Simulation summary

According to Boltzmann transport at a constant relaxation time (r2SCAN's bands fitted to HSE06's, with spin-orbit coupling), stannite Cu2CdSiTe4 (temperature: 600, bands: hse06, doping: 19) has a CRTA Seebeck coefficient α at nh = 10¹⁹ cm⁻³ and T = 600 K of 341 uV/K, a hole conductivity effective mass at 600 K and a carrier concentration of 10¹⁹ cm⁻³ of 0.47 m0, a complexity factor at 600 K under 10¹⁹ cm⁻³ hole doping of 1.8, a p-type PF_max (600 K, τ = 10 fs) of 16.2 μW/(cm K²), a (S²σ)_max for hole doping along the highest-PF axis (CRTA, τ = 10 fs, T = 600 K) of 16.4 μW/(cm K²) and a ratio of the maximum p-type power factor along the best axis to the worst-axis power factor at the same carrier concentration and 600 K of 1.0.